DFT results

With r²SCAN with HSE06 band edges, we obtain for a nitrogen-on-tungsten antisite (N_W) in monoclinic ScWN₃ [P2₁/m] (assuming phase equilibrium with the bulk decomposition products) a formation energy with Fermi level in mid gap of 3.73 eV.
With DFT-HSE06, we obtain for lanthanum substituting for zirconium (La_Zr) in HZO [Pc] (chemically ordered alloy) (remark: the host may rearrange around La_Zr(+1)) a net spin moment (charge +1) of 2 μB.
With PET-MAD-S 1.6 (machine-learned potential), we obtain for trigonal Hg₃Zn₅S₇Se [P3m1] an energy of formation of -0.67 eV/atom.
Calculations on orthorhombic YRh₃Si₂ [Imma] with DFT-r2SCAN yield a rms displacement at 298 K (Si, a) of 0.058 Å, a rms displacement at 298 K (Si, b) of 0.091 Å and a rms displacement at 298 K (Si, c) of 0.066 Å.
Calculations on the CaSnO₃–KTaO₃ heterointerface, pseudomorphic on Sr₀.₅Pb₀.₅TiO₃(001) with a dielectric-dependent hybrid+SOC (remark: this method failed a lab check: barrier for electrons) yield an electron barrier from the first layer into the second of -0.744 eV.
With MACE-MPA-0 (machine-learned potential), we obtain for tetragonal CoIn₂ [I4/mcm] an energy of formation of -0.01 eV/atom.
Calculations on orthorhombic Sr₂Al₆O₁₁ [Pnnm] with DFT-r2SCAN yield a bulk modulus of 123 GPa.
With r²SCAN+rVV10, we obtain for triclinic Co(C₂H₈N₂)(C₂O₄) [P-1] a volume of 8.4 Å³/atom.
Calculations on orthorhombic Ti₄Ru₃Cu [Pmmm] with DFT-r2SCAN yield an interband ε2 (0.5 eV) of 37, an interband ε2 (0.75 eV) of 29, an interband ε2 (1 eV) of 26, an interband ε2 (1.25 eV) of 29, an interband ε2 (1.5 eV) of 30 and an interband ε2 (2 eV) of 24.
With DFT-r2SCAN, we obtain for the (112) surface of MnAg3 [P4/nmm] a work function of 4.01 eV.
Calculations on monoclinic MnGeCl₄ [C2/m] with r²SCAN+U+rVV10 yield a volume of 24.1 Å³/atom.
Calculations on tetragonal Ca₄Sb₂Te [I-42d] with HSE06+SOC yield a undoped Seebeck coefficient (900 K) of 514 μV/K.
Calculations on the hydrogen interstitial (Hᵢ) in orthorhombic Th₂S₅ [Pbcn] with DFT-HSE06 yield a transition level above valence band (+1/-1) of 1.97 eV and a transition level below conduction band (+1/-1) of 0.76 eV.
With DFT-r2SCAN, we obtain for Sr6Au2P [Pnnm] a mean Bader basin volume (Sr) of 32.3 Å³, a mean Bader basin volume (Au) of 65.8 Å³ and a mean Bader basin volume (P) of 47.4 Å³.
With r²SCAN+rVV10, we obtain for tetragonal MgBe₅Pd₂Te₈ [P-4m2] an energy of formation of -0.43 eV/atom.
With r²SCAN+rVV10, we obtain for BaIn2Ge2As2 [P-3m1] a bulk modulus of 55 GPa.
Calculations on CuTcI6 [C2/m] with r²SCAN+rVV10 yield a states at Fermi level with spin-orbit coupling of 0.41 per eV per atom.
With PET-MAD-S 1.6 (machine-learned potential), we obtain for orthorhombic Al₅Ge [Cmmm] a lowest optical phonon at the zone centre (negative if imaginary) of 65.25 cm⁻¹.
Calculations on triclinic CuHgGe₂P₃As [P1] with DFT-PBEsol yield an energy of formation of 0.00 eV/atom.
Calculations on tetragonal HfVH₄ [P4/mmm] with DFT-r2SCAN yield a bulk modulus of 139 GPa.
With DFT-r2SCAN, we obtain for a (31-1) slab of monoclinic calcium orthovanadate [C2/m] a surface energy of 0.74 J/m2.
Calculations on monoclinic CeEuAu₂ [P2₁/m] with DFT-r2SCAN yield an electrons per atom (filled shells, Eu 4f) of 6.9, a band centre from the Fermi level (filled shells, Eu 4f) of -0.40 eV, an electrons per atom (filled shells, Au 5d) of 9.6 and a band centre from the Fermi level (filled shells, Au 5d) of -4.96 eV.
Calculations on rhombohedral Li₃Cr₃TiO₈ [R-3m] with r²SCAN+U yield an energy above hull of 45 meV/atom and a density of 4.10 g/cm³.
Calculations on cubic KBaRhF₆ [F-43m] with DFT-HSE06 yield a theoretical least direct gap of 4.64 eV and a theoretical band gap with spin-orbit coupling of 4.55 eV.
With r²SCAN+U, we obtain for the (100) surface of AgVP2O7 [P21/c] (ending in O over O and P, from the bulk band edges) a surface ionization energy of 6.38 eV.
With DFT-PBEsol, we obtain for monoclinic Ca₂ScAgS₄ [P2/m] (under uniaxial strain of +1.2% in the [100] direction) a theoretical band gap of 0.30 eV.
With PET-MAD-S 1.6 (machine-learned potential), we obtain for tetragonal Ta₃Ti₅ [P4/mmm] an elastic constant C11 of 101.1 GPa, an elastic constant C12 of 144.6 GPa, an elastic constant C13 of 94.79 GPa, an elastic constant C33 of 146.3 GPa and an elastic constant C44 of 36.01 GPa.
With PBE0, we obtain for the complex formed by germanium substituting for indium and zirconium substituting for indium (Ge_In–Zr_In) in bixbyite indium(III) oxide [Ia-3] a binding energy (positive if they attract) (Ge_In(+1) + Zr_In(+1) → Ge_In–Zr_In(+2)) of -0.29 eV.
Calculations on orthorhombic Cd₂GeAs₄ [Pnma] (temp. 300 K) with DFT-r2SCAN yield a lattice thermal conductivity of 3.0 W/(m K), an isotopically pure lattice thermal conductivity of 3.1 W/(m K), a lattice thermal conductivity in 100 nm grains of 1.5 W/(m K), a lattice thermal diffusivity of 1.9 mm²/s, an isochoric heat capacity of 1.59 MJ/(m³ K) and a heat capacity weighted anharmonic linewidth percent of frequency of 1.7.
Calculations on amorphous Al₀.₅₂Hf₀.₄₈O₁.₄₇N₀.₁₈ with r²SCAN with HSE06's shift (remark: a learned potential made the glass) yield a theoretical Tauc gap of 4.753 eV and a refractive index at 633 nm of 1.957.
With DFT-r2SCAN, we obtain for hexagonal tin [P6₃/mmc] a colour CIELAB (L*) of 95, a colour CIELAB (a*) of 0.00, a colour CIELAB (b*) of -1 and a colour CIELAB (C*) of 1.
Calculations on triclinic Ge₇Si₉ [P1] with DFT-r2SCAN yield an electrons per atom (filled shells, Ge 4s) of 1.3, a band centre from the valence band top (filled shells, Ge 4s) of -9.32 eV, an electrons per atom (filled shells, Ge 4p) of 2.8, a band centre from the valence band top (filled shells, Ge 4p) of -3.65 eV, an electrons per atom (filled shells, Si 3p) of 2.7 and a band centre from the valence band top (filled shells, Si 3p) of -3.85 eV.